First-principles data

formula	symmetry	method	result
HfMo2O8	P-3m1	r2SCAN+rVV10	unit cell volume (Z = 1) 168.6 Å³; volume per atom 15.33 Å³
Nb1 Se2 Te2 W1	P-6m2	r2SCAN+D3(BJ)	cell volume 141.6 Å³; number of atoms in the cell 6
Pt	Fm-3m	EAM (force field)	cell volume V (4 atoms) 62.84 Å³
Cu2 Hg1 Se2 Sn1 Te2	Fmm2	PET-OMAD-S (machine-learned potential)	unit cell volume (32 atoms) 857.4 Å³
2H-Si0.5Ge0.5	-	vdW-DF3-opt1	cell volume 84.94 Å³; number of atoms in the cell 4
V2Se	P4/nmm	r2SCAN+D3(BJ)	unit cell volume (Z = 2) 92.70 Å³
Al1 Ga2 N3	P3m1	PBE	unit cell volume 68.47 Å³; number of formula units Z 1
LiTb3Al2	P-3m1	r²SCAN	cell volume V (12 atoms) 289.0 Å³; volume per atom 24.08 Å³
Rh3Te8	R-3	r2SCAN+rVV10	unit cell volume (hexagonal axes, 33 atoms) 808.8 Å³; volume per atom 24.51 Å³
Ba2 Ir1 O6 Sc1	Fm-3m	r²SCAN	cell volume V (40 atoms) 540.4 Å³
K1 O3 Ta1	Pm-3m	PBE	volume of the conventional unit cell (Z = 1) 65.38 Å³; volume per atom 13.08 Å³
OsPdBi	F-43m	PBEsol+SOC	cell volume (Z = 4) 239.2 Å³; volume per atom 19.94 Å³
A15 Nb3Ga	-	r²SCAN	unit cell volume 137.7 Å³; number of formula units Z 2; volume per atom 17.21 Å³
Cu	Fm-3m	PET-OMat-S (machine-learned potential)	conventional cell volume (4 atoms) 47.13 Å³
ordered Cs0.5Rb0.5S	Imm2	r²SCAN	cell volume V (8 atoms) 324.2 Å³
Al1 In1 N5 Sc3	Cm	PBEsol	volume of the unit cell 218.8 Å³; number of formula units Z 2
Be1 Cr1 Mn1 O4	P21/c	r2SCAN+U	conventional cell volume (28 atoms) 258.7 Å³
Pb2 S1 Se3	R-3m	r²SCAN	unit cell volume (hexagonal axes) 1041 Å³; number of formula units Z 6
Ir3 O8 Rh1	P2/m	vdW-DF2	unit-cell volume (12 atoms) 138.9 Å³
Gd1 Ni1 Zn1	P-62m	r²SCAN	volume of the unit cell (Z = 3) 160.8 Å³
Cd3 Se4 Zn1	P-43m	LDA	unit cell volume 205.0 Å³; number of formula units Z 1
Br5 Cs3 Zn1	I4/mcm	r²SCAN	unit cell volume 1425 Å³; number of atoms in the cell 36
orthorhombic ZnSb	-	LDA	unit cell volume 372.5 Å³; number of formula units Z 8
Ba1 Lu2 O4	Pnma	r²SCAN	cell volume (Z = 4) 417.8 Å³; volume per atom 14.92 Å³